Computed values

Calculations on CoB in Pnma (+1.6% equibiaxial strain in (001), other strain components zero) with PBEsol+DMFT yield an electronic specific-heat coefficient γ of 0.894 mJ/(mol K²). Measurements on unstrained CoB (Pnma) find a Sommerfeld coefficient of 0.66 mJ/(mol K²).
Calculations on TiW5AlCu in Pmm2 with PBEsol+DMFT yield an electronic specific-heat coefficient γ of 18.576 mJ/(mol K²).
With PBEsol+DMFT, we obtain for Sc2Rh6B (111) in Fm-3m (4.6 Å slab) an electronic specific-heat coefficient γ of 34.020 mJ/(mol K²).
With PBEsol+DMFT, we obtain for Heusler NbCo2Al an electronic specific-heat coefficient γ of 27.176 mJ/(mol K²).